Q: What does r²SCAN+rVV10 give for AsTeAt [No. 156]?
A: The monolayer thickness between outermost atomic centers is 3.53 Å, the single-layer strain on separation from the parent crystal is -0.2 %, the bulk interlayer spacing is 6.82 Å and the minimum interatomic separation between neighbouring layers is 4.04 Å.

Q: What does DFT-PBEsol give for zinc-blende copper monobromide?
A: The ΔEf is -0.21 eV/atom.
In experiments on CuBr (F-43m), the formation enthalpy is -105 kJ/mol (zincblende, 298 K).

Task: estimate the PBEsol+DMFT result for the (10-10) facet of Co2Ni2Cu [No. 164] (6.4 Å film).
Answer: maximum dynamically screened moment of a d shell in the paramagnetic state 1.623 Bohr magnetons, max. instantaneous d moment 1.870 Bohr magnetons and quasi-particle mass in units of the bare band mass 3.316

Task: estimate the MACE-MPA-0 (machine-learned potential) result for Ga5P3Se3 [No. 25].
Answer: ΔEf -0.51 eV/atom

Q: What does DFT (r2SCAN) give for RhPdAgIn [No. 216]?
A: The cell volume per atom is 16.2 Å3/atom.

Task: estimate the DFT (r2SCAN) result for ordered K0.5Rb0.5TlO [No. 8] (-2.4% biaxial strain in the (010) plane, other dimensions held).
Answer: lowest optical phonon frequency at Γ (imaginary shown as negative) 54.03 1/cm, average high-frequency dielectric constant 4.662 and direction-averaged n(0) 2.159

Task: estimate the DFT (r2SCAN) result for ScMgB4 [No. 71].
Answer: bulk modulus K 175 GPa

Task: estimate the r²SCAN+rVV10 result for MoSCl [No. 216].
Answer: cell volume per atom 19.0 Å3/atom

Q: What does DFT (r2SCAN) give for Y3Ru2Al9 [No. 71]?
A: The plasma frequency is 2.45 eV, the Fermi velocity vF (rms) is 2.95 ×10⁵ m/s, the product of electrical resistivity ρ and carrier mean free path λ is 27.3 ×10⁻¹⁶ Ω m², the plasma frequency along the direction where it is lowest is 2.21 eV, the maximum plasma energy ħω_p is 2.76 eV and the ρλ product along the best axis is 25.5 ×10⁻¹⁶ Ω m².

Task: estimate the PBEsol on HSE06 bands + spin-orbit coupling result for WSSe [No. 160].
Answer: orientation-averaged electron mobility at 300 K 627.2 cm2/V·s, basal-plane component of the electron mobility tensor at 300 K 606.5 cm2/V·s, μe along c at 300 K 668.7 cm2/V·s, average electron mobility in the strained plane at 300 K 606.5 cm2/V·s, out-of-plane electron mobility at 300 K under in-plane strain 668.7 cm2/V·s and directionally averaged hole mobility at 300 K 390.5 cm2/V·s

Task: estimate the DFT (r2SCAN) result for Mg2Sn5 [P4/mbm].
Answer: single-crystal elastic constant C11 62.7 GPa, single-crystal elastic constant C12 62.3 GPa, single-crystal elastic constant C13 26.5 GPa, single-crystal elastic constant C33 90.7 GPa, single-crystal elastic constant C44 13.9 GPa and single-crystal elastic constant C66 6.2 GPa

Task: estimate the DFT-PBEsol result for ordered NaSn0.5Ge0.5Cl3 [No. 146] (on the lattice of Na2SnGeBr6).
Answer: lowest optical phonon frequency at Γ (imaginary shown as negative) 42.96 1/cm